O on N's site next to a vacancy of N in wurtzite AlN [P63mc] was studied in r²SCAN (remark: O_N–v_N(+4) may not be converged), where its trap level Et − Ev (2+/4+) equals -0.12 eV.
Within HSE, Li on Mg's site in CuMg2GaSe4 [I-42m] (remark: further charges may be stable) is found to have a trap level Et − Ev (1−/0) of 0.30 eV and a trap depth Ec − Et (1−/0) of 1.91 eV.
Within r2SCAN+rVV10 with HSE06 band edges, interstitial Al in InAlSb2 [P-4m2] (remark: further charges may be stable) is found to have a trap level Et − Ev (0/1+) of 1.25 eV and a trap depth Ec − Et (0/1+) of 0.01 eV.
Within r2SCAN+rVV10 with HSE06 band edges, N on Se's site in La3CuSiSe7 [P63] (site 6c at 0.11 0.58 0.73) (remark: further charges may be stable) is found to have a trap level Et − Ev (1−/0) of 0.50 eV and a trap depth Ec − Et (1−/0) of 1.77 eV.